When β-PbF₂(111) covered by TiSi₂(001) (Fddd) is calculated with r2SCAN+rVV10 (remark: this method failed a lab check: work of separation), the ideal work of separation (W_sep) is 1.16 J/m². When P2/c MgWO4(010) on Pm-3m Ca3SnO(100) is calculated with r2SCAN+rVV10, the ideal work of separation (W_sep) is 1.08 J/m², the shortest interfacial contact distance is 2.01 Å and the interface dipole is 1.44 eV. We ran r2SCAN+rVV10 on AgMg(110) on a FeB-type ZrSi(210) substrate and found that its separation work is 2.11 J/m², its work of adhesion (capped at twice the metal surface energy) is 2.11 J/m², its wetting angle θ is 20 ° and its interfacial spacing d is 1.96 Å. We ran r2SCAN+rVV10 on cubic GaAs(110) covered by cubic HoTe(100) (remark: this method failed a lab check: work of separation) and found that its ideal work of separation (W_sep) is 1.06 J/m². We ran r2SCAN+rVV10 on Pm-3n Nb3Te(110) on R-3m RbErO2(10-14) (remark: this method failed a lab check: work of separation) and found that its ideal work of separation (W_sep) is 1.50 J/m². We ran r2SCAN+rVV10 on fcc Al(111) covered by AuCu3-type TmIn₃(111) and found that its ideal work of separation (W_sep) is 1.53 J/m², its shortest interfacial contact distance is 2.77 Å and its work function of TmIn₃ minus that of Al is 0.01 eV. When monoclinic Al₂O₃(100) covered by orthorhombic Al₄CO₄(010) is calculated with r2SCAN+rVV10, the ideal work of separation (W_sep) is 0.65 J/m², the shortest interfacial contact distance is 1.94 Å and the interface dipole is 0.29 eV. When Fm-3m TiC(100) on Pnma CaTiO3(001) is calculated with r2SCAN+rVV10 (remark: this method failed a lab check: work of separation), the ideal work of separation (W_sep) is 1.41 J/m².